Simulation summary

Q: What does r2SCAN+rVV10 give for NbLiRb₂Cl₆ in C2/m?
A: The mean Bader charge (Rb) is 0.88 e, the mean Bader charge (Li) is 0.91 e, the mean Bader charge (Nb) is 1.86 e and the mean Bader charge (Cl) is -0.76 e.

Task: estimate the r2SCAN+rVV10 result for Pd2SI2 in I41/amd.
Answer: mean Bader charge (Pd) 0.30 e, mean Bader charge (S) -0.40 e and mean Bader charge (I) -0.10 e

Task: estimate the HSE06 result for CuZnGaSe3 in Cm.
Answer: calculated band gap 1.20 eV

Q: What does HSE12s give for CuPt₄NiCo₄ in Cm?
A: The net magnetic moment is 1.09 μB per atom.

Q: What does HSE06 give for BaTeO4 in P21/c?
A: The electronic permittivity is 3.08, the refractive index is 1.75, the birefringence is 0.082, the reflectance below the gap is 0.075 and the electronic polarisability is 9.94 Å³ per formula unit.

Task: estimate the r2SCAN result for Er₂Se₃O₉ in P1̄ (at 600 K).
Answer: lattice thermal conductivity 1.2 W/(m K), isotopically pure lattice thermal conductivity 1.2 W/(m K), lattice thermal conductivity in 100 nm grains 1.1 W/(m K), lattice thermal diffusivity 0.46 mm²/s, isochoric heat capacity 2.56 MJ/(m³ K) and heat capacity weighted anharmonic linewidth percent of frequency 8.0

Task: estimate the HSE06 + spin-orbit coupling result for the AlAsP (P content 81.25%)/InGaAs (In content 37.5%) interface, strained to GaAs (001).
Answer: electron barrier from the first layer into the second -0.066 eV, hole barrier from the first layer into the second -0.965 eV, calculated first layer's gap 1.854 eV and calculated second layer's gap 0.823 eV

Task: estimate the r2SCAN+rVV10 result for AgLiCsCl₃ in Cmcm.
Answer: mean Bader charge (Cs) 0.87 e, mean Bader charge (Li) 0.90 e, mean Bader charge (Ag) 0.57 e and mean Bader charge (Cl) -0.78 e

Task: estimate the r2SCAN result for GaHfRu₂ in P4/mmm.
Answer: reflectance (450 nm) 44 %, reflectance (550 nm) 43 %, reflectance (633 nm) 39 % and reflectance (650 nm) 38 %

Task: estimate the r2SCAN+rVV10 result for Al₂CaSe₄ in P4/nbm.
Answer: volume 24.8 Å³ per atom

Q: What does r2SCAN+rVV10 give for MgPd(110) on a BiFeO₃(112̄0) substrate (remark: this method failed a lab check: work of separation)?
A: The work of separation is 2.00 J/m².

Q: What does r2SCAN give for the V_O-V_Hf associate in monoclinic HfO₂ (remark: the host may rearrange around v_Hf–v_O(+1); the host may rearrange around v_Hf(-1))?
A: The binding energy (positive if they attract) (v_Hf(-1) + v_O(+2) → v_Hf–v_O(+1)) is 1.90 eV.

Task: estimate the CHGNet 0.3.0 (machine-learned potential) result for ordered In₀.₄Al₀.₆N in R3m.
Answer: volume 12.7 Å³ per atom

Q: What does r2SCAN+rVV10 with HSE06 band edges give for SrMg₂Sb₂(101̄1) contacted by Dy(101̄0) (remark: this method failed a lab check: a barrier's change between two metals on one substrate; 4f levels left out)?
A: The electron barrier is 0.269 eV and the hole barrier is 1.03 eV.

Task: estimate the r2SCAN result for TcPuB₄ in Pbam.
Answer: field gradient Vzz (Tc) 1.75 ×10²¹ V/m², field gradient's asymmetry (Tc) 0.87, quadrupole coupling size (Tc) 5.47 MHz and highest NQR line (Tc) 0.853 MHz

Q: What does r2SCAN give for ZrTi4S8 in R-3m?
A: The net magnetic moment is 0.06 μB per atom.

Q: What does HSE06 give for MgGa2Te2Se2 in C2?
A: The calculated least direct gap is 2.32 eV, the calculated band gap with spin-orbit coupling is 2.14 eV, the density is 4.68 g/cm³ and the energy above competing phases is 26 meV/atom.

Task: estimate the r2SCAN result for AlCu in C2/m.
Answer: density 5.69 g/cm³, cohesive energy 3.87 eV/atom and states at Fermi level 0.294 per eV per atom
As measured, AlCu (η, C2/m) has a density of 5.31 g/cm³.

Q: What does r2SCAN give for Na5GeP3 in P21/c (at 300 K)?
A: The median free path (heat carriers) is 6.4 nm, the median speed (heat carriers) is 2.3 km/s and the median lifetime (heat carriers) is 2.5 ps.

Task: estimate the PBEsol result for Bi₃Zn₃Ba₄ in Cm.
Answer: bulk modulus 30 GPa

Task: estimate the r2SCAN+U result for PbFe₃P₄O₁₄ in P2₁/c.
Answer: volume 12.0 Å³ per atom

Task: estimate the rVV10+SOC result for SrGe₂Te₃ in P3̄m1.
Answer: hole mass (harmonic mean over directions) 0.232 m_e, shear modulus (Hill average) 27.56 GPa, Young's modulus (Hill average) 67.67 GPa, elastic constant C11 74.25 GPa and elastic constant C12 16.88 GPa

Q: What does HSE06 give for PbBe₂SiAs₄ in I4̄?
A: The calculated least direct gap is 1.03 eV.

Task: estimate the LDA result for NaLiTiF6 in P312.
Answer: volume 10.7 Å³ per atom